DFT results

Al2In2PAs3 [Pmm2, orthorhombic] by MACE-MPA-0 (machine-learned potential) -> volume of the unit cell (8 atoms) 204.2 Å³, volume per atom 25.52 Å³
CuCaOS [P6_3mc, hexagonal] by TM -> volume of the unit cell 130.0 Å³, number of formula units Z 2
Zn3Se2S [Imm2, orthorhombic] by LDA -> volume of the unit cell (12 atoms) 252.9 Å³
orthorhombic CuTe by rVV10 -> volume of the unit cell (Z = 2) 95.00 Å³
rock salt SnTe [Fm-3m, cubic] by PBE -> volume of the unit cell 261.6 Å³, number of atoms in the cell 8
Al2BaS4 [I422, tetragonal] by optB88-vdW -> volume of the unit cell (Z = 2) 362.8 Å³, volume per atom 25.91 Å³
MnSrO4 [P2_1/c, monoclinic] by r²SCAN -> volume of the unit cell 341.0 Å³, number of formula units Z 4
Ni3CoFe4 [P4mm, tetragonal] by PBEsol -> volume of the unit cell 86.11 Å³, number of formula units Z 1
Na2La2Ti2SiO10 [I4/mmm] by r²SCAN -> volume of the unit cell 402.6 Å³, number of formula units Z 2
Zn2CaSr2P4 [C2/m, monoclinic] by PBEsol -> volume of the unit cell 381.8 Å³, number of atoms in the cell 18, volume per atom 21.21 Å³
TiSn2SiO8 [Immm, orthorhombic] by SevenNet-l3i5 (machine-learned potential) -> volume of the unit cell (24 atoms) 262.4 Å³
W2Mo2Co [Cm] by PET-OMat-S (machine-learned potential) -> volume of the unit cell (10 atoms) 150.9 Å³, volume per atom 15.09 Å³
Cs2Se [Fm-3m, cubic] by r²SCAN -> volume of the unit cell 602.0 Å³, number of atoms in the cell 12
Cu3SrS2O2 [Amm2, orthorhombic] by HSE06 (remark: doubtful: it relaxed to a cell whose proportions differ from the given one's by over 8%) -> volume of the unit cell (16 atoms) 276.7 Å³
ZrBaP2 [C2/m, monoclinic] by HSE06 -> volume of the unit cell (8 atoms) 197.7 Å³, volume per atom 24.71 Å³
PtBaSi3 [I4mm, tetragonal] by r²SCAN -> volume of the unit cell 197.2 Å³, number of formula units Z 2
MoTeBr [P-1, triclinic] by HSE06+D3 -> volume of the unit cell 277.4 Å³, number of atoms in the cell 12
double perovskite BiLuSr2O6 by HSE06 -> volume of the unit cell 289.0 Å³, number of atoms in the cell 20
NiSc [Pm-3m, cubic] by PET-OMATPES (a learned potential that was trained on r2SCAN), at its own relaxed structure and not DFT's -> volume of the unit cell (2 atoms) 31.36 Å³
SrBi2O(BO3)2 [P63/m] by r2SCAN+rVV10 -> volume of the unit cell 920.2 Å³, number of atoms in the cell 72
Hg3Tl2Se3S [P-1, triclinic] by r2SCAN+rVV10 -> volume of the unit cell 489.1 Å³, number of formula units Z 2
Sc2HgS4 [P-42m, tetragonal] by PET-OMAD-S+D3(BJ) (machine-learned potential) -> volume of the unit cell 167.1 Å³, number of formula units Z 1
W3Se3S2Te [Cm, monoclinic] by rev-vdW-DF2 -> volume of the unit cell 369.4 Å³, number of formula units Z 2
SnTiZr [P-62m, hexagonal] by PBEsol -> volume of the unit cell 182.6 Å³, number of atoms in the cell 9, volume per atom 20.29 Å³
Pd3Ti2 [C2/m, monoclinic] by PBEsol -> volume of the unit cell (10 atoms) 149.0 Å³
Pb2SbTaO6 [Amm2, orthorhombic] by PBEsol -> volume of the unit cell 307.6 Å³, number of formula units Z 2
ZnSnPbSe3 [P3m1, trigonal] by PET-OMat-S (machine-learned potential) -> volume of the unit cell 198.7 Å³, number of atoms in the cell 6, volume per atom 33.11 Å³
Ba2LaTaO6 [C2/m] by HSE06 -> volume of the unit cell (Z = 2) 321.5 Å³
Au4Rb4Se3S [Imm2, orthorhombic] by r²SCAN -> volume of the unit cell 774.2 Å³, number of formula units Z 2
Sn3Ge2 [Cm, monoclinic] by PET-OMat-S (machine-learned potential) -> volume of the unit cell 627.5 Å³, number of formula units Z 4
GaAlY [P-6m2, hexagonal] by r2SCAN+D3(BJ)-ATM -> volume of the unit cell (Z = 1) 60.64 Å³, volume per atom 20.21 Å³
ZnCd4O5 [I4/m, tetragonal] by r²SCAN -> volume of the unit cell 247.9 Å³, number of atoms in the cell 20, volume per atom 12.39 Å³